PBEsol, with HSE06's band energies gives CdZnTe2 (space group P-4m2) (carriers: holes) a hole mobility from full matrix elements, along the best axis of 180 cm²/(V s), a hole mobility in the basal plane, where the crystal is tetragonal, trigonal or hexagonal of 180 cm²/(V s), a hole mobility along c, where the crystal is tetragonal, trigonal or hexagonal of 120 cm²/(V s), a weighted hole mobility, the mobility times the density-of-states mass to the power 3/2 of 38 cm²/(V s), a momentum relaxation time of holes of 45 fs and a size of the Seebeck coefficient with 10¹⁸ holes per cm³, by that model of 380 μV/K.
PBEsol, with HSE06's band energies gives Ga₂AlP₃ (space group P6₃mc) (carriers: holes) a hole mobility from full matrix elements, along the best axis of 190 cm²/(V s), a hole mobility in the basal plane, where the crystal is tetragonal, trigonal or hexagonal of 190 cm²/(V s), a hole mobility along c, where the crystal is tetragonal, trigonal or hexagonal of 120 cm²/(V s), a weighted hole mobility, the mobility times the density-of-states mass to the power 3/2 of 110 cm²/(V s), a momentum relaxation time of holes of 78 fs and a size of the Seebeck coefficient with 10¹⁸ holes per cm³, by that model of 430 μV/K.